Calculated properties

- BiFeO4 (P2/c): r²SCAN+U shear modulus 73 GPa, Young's modulus 191 GPa
- Mn2Sn (P6_3/mmc): r²SCAN shear modulus 30.1 GPa, Young's modulus 78.9 GPa, Poisson ratio 0.31, density 7.13 g/cm³, hydrostatic bulk modulus 68.6 GPa, universal anisotropy index 1.1